{"compound": "In3SbTe2", "space_group": "Immm", "system": "(001) surface, ending in half a plane of InSb over In", "method": "r2SCAN+rVV10", "work function [eV]": 4.20}
{"compound": "ScNiSn", "space_group": "#62", "system": "(1 0 0)-oriented surface, treated as non-magnetic", "method": "r2SCAN meta-GGA", "work function [eV]": 2.93}